Computed values

crystal; space group; case; theory; remark; result
Pu₂TeI₂; No. 166; -; r²SCAN+rVV10; -; Fermi-level DOS including spin-orbit effects 1.52 per eV per atom
P63/mmc Hf(10-10) on Pna21 MgGeN2(100); -; -; r²SCAN+rVV10; this method failed a lab check: work of separation; separation work 3.98 J m⁻²
VO; P4/nmm; (001) surface, 8.9 Å film; LDA+SOC; -; magnetic moment 0.18 Bohr magnetons per atom
Tl₂Ni(CN)₄; No. 14; -; r2SCAN; -; energy offset between the first and second valence bands 0.00 eV
BaCu9Si4; I4/mcm; -; r2SCAN; -; "main component Vzz of the EFG tensor at Ba -1.88 ×10²¹ V/m²; quadrupole asymmetry parameter for barium 0.00; absolute value of eQV_zz/h at the barium nucleus 10.7 MHz; highest NQR transition frequency for Ba 5.35 MHz; main component Vzz of the EFG tensor at Si 1.70 ×10²¹ V/m²; quadrupole asymmetry parameter for silicon 0.65"
α-tantalum hemicarbide; -; -; LDA; -; magnetic moment 0.00 Bohr magnetons per atom
Ca₂La₂In₂N; No. 141; -; r2SCAN; -; "CIELAB lightness L* 78; a* value -1; color parameter b* 0.00; colour coordinate C* (CIELAB) 1"
Y₂TiRh₂; No. 15; -; r2SCAN; -; "Y 4d PDOS at EF (states/eV/Y atom) 0.76; Ti 3d PDOS at EF (states/eV/Ti atom) 1.33; Rh 4d PDOS at EF (states/eV/Rh atom) 0.26"